Simulation summary

With r²SCAN+D4, we obtain for C2HgN2Te2 (C2/m) a cell volume V (Z = 2) of 354.6 Å³ and a volume per atom of 25.33 Å³.
With DFT-PBEsol, we obtain for tetragonal LiKMoSe4 (I-4) a cell volume V of 516.3 Å³ and a number of formula units Z of 2.
Calculations on Hf3NbC3N (Amm2) with DFT-r2SCAN yield a cell volume V of 190.3 Å³ and a number of atoms in the cell of 16.
With rev-vdW-DF2, we obtain for monoclinic TiZrTe4 (P2/m) a cell volume V of 168.8 Å³ and a number of atoms in the cell of 6.
Calculations on hexagonal SrAuAs (P-6m2) with DFT-r2SCAN yield a cell volume V (Z = 1) of 75.00 Å³.
Calculations on monoclinic Cs6InAs3 (P21/m) with DFT-r2SCAN yield a cell volume V (Z = 2) of 814.0 Å³ and a volume per atom of 40.70 Å³.
Calculations on tetragonal SrZrN2 (I-42d) with PET-MAD-S 1.6 (machine-learned potential) yield a cell volume V (Z = 4) of 282.7 Å³ and a volume per atom of 17.67 Å³.
Calculations on Cu2SeTe (I-42d) with rSCAN yield a cell volume V of 359.0 Å³ and a number of atoms in the cell of 16.
With DFT-HSE06, we obtain for monoclinic BiTi7Si8O28 (C2) a cell volume V (Z = 2) of 990.9 Å³.
Calculations on trigonal Cd3Zn3SeTe5 (P3m1) with PET-MAD-S 1.6 (machine-learned potential) yield a cell volume V of 369.3 Å³ and a number of formula units Z of 1.
With DFT (LDA), we obtain for L12 Pt3Sn a cell volume V (Z = 1) of 63.44 Å³.
With DFT-r2SCAN, we obtain for hexagonal LaZnAl11O19 (P63mc) a cell volume V of 596.5 Å³ and a number of atoms in the cell of 64.
Calculations on rhombohedral Mg3ZnPt6Si2 (R3m) with PET-OMAD-S (machine-learned potential) yield a cell volume V (hexagonal axes) of 565.6 Å³, a number of formula units Z of 3 and a volume per atom of 15.71 Å³.
With DFT-HSE06, we obtain for KAg2PSe4 (I-42m) a cell volume V (Z = 2) of 426.7 Å³ and a volume per atom of 26.67 Å³.
Calculations on monoclinic Ag2CuSn (P21/m) with PET-MAD-S 1.6 (machine-learned potential) yield a cell volume V of 138.5 Å³ and a number of atoms in the cell of 8.
With DFT-r2SCAN, we obtain for cubic barium indium tantalate (Ba2InTaO6) (Fm-3m) a cell volume V (Z = 4) of 573.2 Å³.
With DFT (LDA), we obtain for tetragonal Cu2Bi2O2SSe (P4mm) a cell volume V (8 atoms) of 129.3 Å³.
With rigid-ion Morse (force field), we obtain for rhombohedral calcium metagermanate (CaGeO3) (R-3) a cell volume V (hexagonal axes, 30 atoms) of 349.0 Å³.
Calculations on CrH2 (Fm-3m) with MACE-MPA-0 (machine-learned potential) (remark: not the ground state) yield a cell volume V (12 atoms) of 69.24 Å³.
With MACE-MPA-0 (machine-learned potential), we obtain for CdSnO3 (R3c) a cell volume V (hexagonal axes, Z = 6) of 385.3 Å³.
Calculations on Zr2Co2FeNi (C2/m) with DFT-PBEsol yield a cell volume V of 161.0 Å³, a number of atoms in the cell of 12 and a volume per atom of 13.42 Å³.
With r²SCANh, we obtain for Ag24(AsO4)(PO4)7 (I23) a cell volume V (Z = 2) of 1752 Å³ and a volume per atom of 13.69 Å³.
Calculations on trigonal Ti4Al2CN (P-31m) with DFT-PBEsol yield a cell volume V of 317.8 Å³ and a number of formula units Z of 3.
With DFT-r2SCAN, we obtain for monoclinic Na3NpO4(OH)2·2H2O (P21/c) a cell volume V (Z = 2) of 377.3 Å³.
Calculations on magnetite (Fe3O4) (Fd-3m) with DFT-HSE06 yield a cell volume V (Z = 8) of 595.8 Å³.
Calculations on tetragonal KO4Cl (I41/a) with PW91 yield a cell volume V (Z = 4) of 370.9 Å³.
Calculations on 1T-NbS2 (P-3m1) with r²SCAN+D3(BJ) yield a cell volume V of 57.52 Å³ and a number of atoms in the cell of 3.
With PBE+D3(BJ), we obtain for 1T-hafnium diselenide a cell volume V (3 atoms) of 72.52 Å³.
Calculations on ScInS2 (P63/mmc) with DFT-HSE06 yield a cell volume V of 180.8 Å³ and a number of atoms in the cell of 8.
With PET-MAD-S 1.6 (machine-learned potential), we obtain for WC-type molybdenum mononitride (P-6m2) a cell volume V of 20.20 Å³, a number of formula units Z of 1 and a volume per atom of 10.10 Å³.
With DFT-PBEsol, we obtain for tetragonal SrPdSi3 (I4mm) a cell volume V (Z = 2) of 181.9 Å³.
With DFT-PBEsol, we obtain for tetragonal Cu2FeTiSe4 (I-42m) a cell volume V (Z = 2) of 336.1 Å³.